Simulation summary

Experimentally, SnS (Pnma) has a formation enthalpy of -100 kJ/mol (298 K).
Q: What does r²SCAN+rVV10 give for SnS (P$\bar{1}$, No. 2)?
A: The formation enthalpy is -0.51 eV per atom.

In the lab, K2PdCl4 (P4/mmm) shows a formation enthalpy of -1095 kJ/mol (298.15 K).
Q: What does r²SCAN+rVV10 give for K$_{2}$PdCl$_{4}$ (P4/mmm, No. 123)?
A: The formation enthalpy is -1.66 eV per atom.

Task: estimate the DFT (r2SCAN) result for Cu$_{2}$ZnSnSe$_{3}$S (Cm, No. 8).
Answer: formation enthalpy -0.50 eV per atom

Task: estimate the vdW-DF2 result for HgPb$_{2}$ICl$_{3}$ (Cm, No. 8).
Answer: formation enthalpy -1.16 eV per atom

Task: estimate the DFT (r2SCAN) result for Sr$_{3}$PbS$_{4}$ (P4/mmm, No. 123).
Answer: formation enthalpy -2.02 eV per atom

Q: What does DFT (PBEsol) give for Cs$_{2}$NaSbSe$_{4}$ (I$\bar{4}$2m, No. 121)?
A: The formation enthalpy is -0.81 eV per atom.

Task: estimate the r²SCAN+rVV10 result for Sr$_{6}$PN$_{2}$ (R$\bar{3}$, No. 148).
Answer: formation enthalpy -0.72 eV per atom

Task: estimate the DFT (r2SCAN) result for Ca$_{2}$In$_{8}$Bi (P4/mmm, No. 123).
Answer: formation enthalpy -0.26 eV per atom